According to r²SCAN+rVV10, Tl3Ag2PaSe6 (space group C2/m) has a cell volume of 636.2 Å³, a number of atoms in the cell of 24 and a volume per atom of 26.51 Å³.
According to r²SCAN-L, MgCdZnS3 (space group R3m, #160) has a cell volume (hexagonal axes) of 403.5 Å³ and a number of formula units Z of 3.
At the PBEsol level, NaSbSe2 (space group R-3m) shows a cell volume (hexagonal axes, 12 atoms) of 304.0 Å³.
At the PBEsol level, BaIn4As2 (space group C2/m) shows a cell volume of 383.7 Å³, a number of formula units Z of 2 and a volume per atom of 27.41 Å³.
At the SevenNet-0 (machine-learned potential) level, Ca3FeNb2O9 (space group P-3m1, #164) shows a cell volume of 199.0 Å³ and a number of formula units Z of 1.
According to optB88-vdW, SbAsSSe2 (space group C2/m, #12) has a cell volume of 498.2 Å³, a number of atoms in the cell of 20 and a volume per atom of 24.91 Å³.
According to PBE, YGaO3 (space group R-3c) has a cell volume (hexagonal axes) of 344.6 Å³ and a number of atoms in the cell of 30.
At the r²SCAN level, NbPtSi2 (space group P4/nmm, #129) shows a cell volume (Z = 2) of 122.3 Å³.
According to EAM (force field), Ti (space group Im-3m, #229) has a cell volume of 35.67 Å³, a number of atoms in the cell of 2 and a volume per atom of 17.84 Å³.
At the r²SCAN+rVV10 level, TiSiC2 (space group R3m) shows a cell volume (hexagonal axes, Z = 6) of 259.5 Å³ and a volume per atom of 10.81 Å³.
At the r²SCAN+rVV10 level, HfCO4 (space group P1, #1) shows a cell volume of 975.8 Å³ and a number of formula units Z of 13.
According to LDA, La3BiIn4O12 (space group Pm, #6) has a cell volume (20 atoms) of 274.2 Å³.
According to PBEsol, PtNiGe2 (space group P21/m, #11) has a cell volume (Z = 2) of 117.6 Å³.
At the PBE0 level, AcNbO4 (space group Cmc21, #36) shows a cell volume (Z = 4) of 339.1 Å³ and a volume per atom of 14.13 Å³.
According to r²SCAN+rVV10, BiFeS3 (space group Pcca, #54) has a cell volume (20 atoms) of 477.0 Å³ and a volume per atom of 23.85 Å³.
At the PET-MAD-S 1.6 (machine-learned potential) level, SnGe (space group F-43m, #216) shows a cell volume of 232.7 Å³ and a number of atoms in the cell of 8.
According to PBE, SiGe5P8 (space group Pm) has a cell volume of 325.8 Å³, a number of formula units Z of 1 and a volume per atom of 23.27 Å³.
At the EAM (force field) level, Fe5Pt3Ni2 (space group P4/mmm, #123) shows a cell volume of 121.4 Å³ and a number of atoms in the cell of 10.
According to r²SCAN, IrAsP (space group P21/c, #14) has a cell volume (Z = 4) of 196.7 Å³ and a volume per atom of 16.39 Å³.
According to r²SCAN+rVV10, EuCd2I6 (space group R-3m, #166) has a cell volume (hexagonal axes, 27 atoms) of 1028 Å³.
According to MACE-MPA-0 (machine-learned potential), BeCdSn2Sb4 (space group I-42m, #121) has a cell volume (Z = 2) of 507.4 Å³.
According to CHGNet 0.3.0 (machine-learned potential), ScInAl2N4 (space group P3m1, #156) has a cell volume of 103.2 Å³, a number of formula units Z of 1 and a volume per atom of 12.90 Å³.
According to GFN1-xTB (tight binding), W2MoReS8 (space group P-6m2, #187) (remark: doubtful: it relaxed to a cell whose proportions differ from the given one's by over 8%) has a cell volume of 207.3 Å³ and a number of formula units Z of 1.
According to PBEsol, Ag5NiSn2 (space group R3m, #160) has a cell volume (hexagonal axes) of 414.0 Å³, a number of formula units Z of 3 and a volume per atom of 17.25 Å³.